Task: estimate the r2SCAN+rVV10 result for In11Se16 (No. 115).
Answer: volume of the conventional unit cell 727.1 Å³ and number of formula units Z 1

Q: What does PBE give for Fe3Ir3AsP2 (No. 6)?
A: The cell volume is 119.9 Å³, the number of atoms in the cell is 9 and the volume per atom is 13.32 Å³.

Task: estimate the HSE06 result for HfZrV4 (No. 8).
Answer: cell volume (48 atoms) 783.8 Å³

Q: What does optB88-vdW give for In2B3AlAs6 (No. 8)?
A: The cell volume V is 489.8 Å³, the number of atoms in the cell is 24 and the volume per atom is 20.41 Å³.